First-principles data

compound  symmetry  theory  remark  result
Co3Ge2SeS  R3m  PBEsol  -  cell volume (hexagonal axes) 287.3 Å³; number of atoms in the cell 21; volume per atom 13.68 Å³
NiCoMnV  Pmmm  PBEsol  doubtful  cell volume 43.35 Å³; number of atoms in the cell 4
PtCaBa  P4/nmm  r²SCAN+rVV10  -  cell volume (Z = 2) 183.8 Å³
cubic Sn2K2O3  -  r²SCAN+rVV10  -  cell volume 566.7 Å³; number of atoms in the cell 28; volume per atom 20.24 Å³
VHf6N7  R-3  r2SCAN  -  cell volume (hexagonal axes) 477.1 Å³; number of formula units Z 3
ZnHf4C3  P6_3/mmc  r2SCAN  -  cell volume (16 atoms) 231.2 Å³
WBaF8  P-62m  r2SCAN  -  cell volume (Z = 1) 157.2 Å³
trigonal Te  P3121  LDA  -  cell volume (3 atoms) 96.34 Å³; volume per atom 32.11 Å³
TlBi3Te2  P-3m1  r²SCAN+rVV10  -  cell volume 204.7 Å³; number of atoms in the cell 6; volume per atom 34.11 Å³
Cd4O4H3Cl3  C2/m  r²SCAN+rVV10  -  cell volume (Z = 4) 891.5 Å³; volume per atom 15.92 Å³
RhLiS2  P-3m1  r2SCAN  -  cell volume 62.85 Å³; number of atoms in the cell 4
Pt5ScSb  P4/mmm  HSE06  -  cell volume 120.0 Å³; number of atoms in the cell 7
VMgNaO4  R-3  r2SCAN  -  cell volume (hexagonal axes) 576.7 Å³; number of formula units Z 6; volume per atom 13.73 Å³
Pd2CaAsP3  Imm2  HSE06  -  cell volume (14 atoms) 276.0 Å³
Pb3AlHf8  P422  r2SCAN  -  cell volume (Z = 1) 269.4 Å³; volume per atom 22.45 Å³
RhAlSr2O6  P6_3mc  r2SCAN  -  cell volume (Z = 2) 241.4 Å³
Sc2Co3Si5  P4/mnc  r2SCAN  -  cell volume (40 atoms) 531.2 Å³; volume per atom 13.28 Å³
ZrHfSc3CN4  R3m  r2SCAN  -  cell volume (hexagonal axes, 30 atoms) 352.8 Å³
Lu8CNO6  Fm-3m  MACE-MPA-0 (machine-learned potential)  -  cell volume 845.1 Å³; number of atoms in the cell 64; volume per atom 13.21 Å³
KFrI2  R-3m  r2SCAN  -  cell volume (hexagonal axes, 12 atoms) 635.2 Å³; volume per atom 52.93 Å³
Zn12Pt7  Pbam  r2SCAN  -  cell volume 555.9 Å³; number of atoms in the cell 38; volume per atom 14.63 Å³
SbSeCl  P3m1  r²SCAN+D3(BJ)  -  cell volume 84.24 Å³; number of formula units Z 1; volume per atom 28.08 Å³
Cd3Sn2Se2Te3  R-3m  r2SCAN  -  cell volume (hexagonal axes) 827.3 Å³; number of atoms in the cell 30; volume per atom 27.58 Å³
Sc2YN3  I4/mmm  r2SCAN  -  cell volume (Z = 2) 150.9 Å³
ZnBa2AsP  Ima2  PET-MAD-S 1.6+D3(BJ) (machine-learned potential)  -  cell volume (Z = 4) 575.6 Å³
AlGa4BAs6  P3m1  r2SCAN  -  cell volume (Z = 1) 255.8 Å³
half-Heusler ZrNiSn  F-43m  PBEsol  -  cell volume (12 atoms) 223.6 Å³
BiScBa2O2Te3  Cm  r2SCAN  -  cell volume 522.5 Å³; number of atoms in the cell 18
beta-Li3AsO4  -  PBE  -  cell volume 173.5 Å³; number of formula units Z 2
Ga15InAs12P4  R3m  r²SCANh  -  cell volume (hexagonal axes) 2138 Å³; number of formula units Z 3; volume per atom 22.27 Å³
ZrSc2Mg  P4mm  LDA  -  cell volume (Z = 1) 87.50 Å³
Ge3Sn6C  R3m  GFN1-xTB (tight binding)  -  cell volume (hexagonal axes, 30 atoms) 776.8 Å³